First-principles data

formula & space group & system & theory & remark & surface energy σ [J/m²] \\
\hline
Ti$_2$RuB$_2$ & P4/mbm & (100) facet, thickness t = 11.6 Å & HSE06 hybrid DFT & doubtful: it includes the strain energy of another functional's geometry & 3.98 \\
TiFe$_2$Rh & F$\bar{4}$3m & (110) facet, thickness t = 4.2 Å & r2SCAN meta-GGA & doubtful: it includes the strain energy of another functional's geometry & 2.23 \\
ZrPd$_2$Be$_3$ & P6/mmm & (10$\bar{1}$2) facet & r2SCAN+rVV10 & - & 2.36 \\
Ca$_2$PbZrO$_6$ & P2$_1$/c & (211) facet & r2SCAN meta-GGA & - & 1.20 \\
Li$_5$Cd$_2$In$_2$Bi$_5$ & C2/m & (60$\bar{1}$) facet & r2SCAN+rVV10 & - & 0.34 \\
SrMg2N2 & P63/mmc & (10-10) surface & r2SCAN meta-GGA & - & 1.02 \\
Co2Ni3Al2 & C2/m & (100) surface, 11.2 Å film & HISS & doubtful: it includes the strain energy of another functional's geometry & 1.80 \\
Sc2Rh3In & P-3m1 & (10-14) surface & r2SCAN meta-GGA & - & 1.69 \\
cubic SrNbO$_3$ & - & (100) facet & r2SCAN meta-GGA & - & 1.31 \\
CsRbSb2S4 & C2 & (100) surface, 11.8 Å film & HSEsol & doubtful: it includes the strain energy of another functional's geometry & 0.20 \\
CaNiGa$_4$ & Cmcm & (100) facet, CaNiGa$_4$-terminated, with CaNiGa$_4$ beneath & r2SCAN meta-GGA & - & 1.06 \\
Sr$_3$Ga$_2$O$_6$ & R3c & (11$\bar{2}$3) facet & r2SCAN meta-GGA & perhaps lowered by a distortion & 1.16 \\
chalcopyrite BeSiSb2 & I-42d & (116) surface & r2SCAN+rVV10 & - & 0.94 \\
Ti$_3$Pt$_2$Zn & Pmma & (001) facet & r2SCAN meta-GGA & - & 1.90 \\
Ta$_4$CoSi & P4/mcc & (101) facet, thickness t = 3.9 Å & HISS & doubtful: it includes the strain energy of another functional's geometry & 3.03 \\
Ir3In6Te & Fmm2 & (131) surface & r2SCAN meta-GGA & - & 0.96 \\
Lu2SnO & Cmcm & (001) surface & r2SCAN meta-GGA & - & 1.07 \\
Ca$_2$ZrO$_4$ & Pbam & (010) facet, thickness t = 4.9 Å & r2SCAN meta-GGA & - & 1.32 \\
BaAu$_2$Cd$_3$ & C2/m & (001) facet & r2SCAN meta-GGA & - & 0.65 \\
RuSe2 & Pa-3 & (100) surface, ending in Se over Ru & r2SCAN meta-GGA & - & 1.06 \\
LaScC & Pmmn & (013) facet, La-terminated, with Sc and C beneath & r2SCAN+rVV10 & - & 0.96 \\
Cd2SiS4 & I-4 & (112) surface & r2SCAN meta-GGA & - & 0.54 \\
Nb5Mo4 & I4/mmm & (110) surface, 13.6 Å film & HSE06 hybrid DFT & doubtful: it includes the strain energy of another functional's geometry & 2.70 \\
ZrRh & Cmcm & (101) facet & r2SCAN meta-GGA & - & 1.79 \\
Ca$_5$Zn$_3$ & I4/mcm & (110) facet, terminated by half a layer of Ca$_2$Zn$_2$, with 2 Ca beneath & r2SCAN meta-GGA & - & 0.74 \\
lanthanum tantalum oxynitride perovskite & Imma & (101) facet & r2SCAN+rVV10 & - & 1.74 \\
antimony(III) sulfide & C2/m & (001) facet, S-terminated, with S and Sb beneath & r2SCAN+rVV10 & - & 0.12 \\
BaIr$_2$BAs & I4mm & (100) facet, thickness t = 6.0 Å & DFT (PBEsol) & - & 1.47 \\
AlB2-type BaGa2 & P6/mmm & (11-20) surface, 8.7 Å film & PET-OMAD-S (machine-learned potential) & - & 0.69 \\
V$_2$Be$_3$Zn & P6$_3$/mmc & (20$\bar{2}$3) facet & DFT (PBEsol) & - & 2.94 \\
DyPtSi & Pnma & (101) facet & r2SCAN meta-GGA & - & 1.27 \\
Mn4SiB & P3m1 & (11-20) surface & r2SCAN meta-GGA & perhaps lowered by a distortion & 1.38 \\